Computed values

Task: estimate the r2SCAN+rVV10 result for amorphous 39.9Al2O3–50.3SiO2–9.8MgO (mol%) (remark: a learned potential made the glass).
Answer: harmonic heat capacity (100 K) 0.248 J/(g K), harmonic heat capacity (150 K) 0.415 J/(g K), harmonic heat capacity (200 K) 0.558 J/(g K), harmonic heat capacity (250 K) 0.677 J/(g K), harmonic heat capacity (300 K) 0.774 J/(g K) and harmonic heat capacity (400 K) 0.913 J/(g K)

Q: What does r2SCAN+SOC give for CsErO2 (R-3m)?
A: The largest spin moment on one atom is 2.853 μB and the largest orbital moment on one atom, in size is 0.945 μB.

Task: estimate the r2SCAN result for BaCuO2 (Cmcm, orthorhombic).
Answer: gap slope with pressure -19.4 meV/GPa, theoretical gap slope with log volume 1.54 eV, theoretical least direct gap slope with log volume 1.76 eV, log moment slope with log volume 0.06 and hydrostatic bulk modulus 79.6 GPa
When BaCuO2 (Im-3m) is measured, the bulk modulus is 114 GPa.

Q: What does r2SCAN give for the 189Os Mössbauer spectrum of Os2Si3 (Pbcn, orthorhombic)?
A: The mean isomer shift against a source of ¹⁸⁹Ir is 0.56 mm/s.

Q: What does r2SCAN+U give for RbVOF3 (Pbam, orthorhombic)?
A: The elastic constant (C44) is 17.0 GPa, the elastic constant (C55) is 19.8 GPa and the elastic constant (C66) is 16.8 GPa.

Q: What does r2SCAN give for AlC2N (R-3m, rhombohedral)?
A: The theoretical band gap is 0.0 eV.

Q: What does HSE06+D3 give for a sheet of SrHI (P4/nmm) (1 layer)?
A: The surface ionization energy is 7.2 eV.

Task: estimate the r2SCAN result for Ti4Co2AgIn4 (P2/m) (-2.4% biaxial strain in the (001) plane).
Answer: lattice constant a 7.063 Å, lattice constant b 3.007 Å, lattice constant c 8.860 Å, density 7.756 g/cm³, mean distance to the nearest neighbour 2.566 Å and shortest distance from Ti to its first shell of neighbours 2.410 Å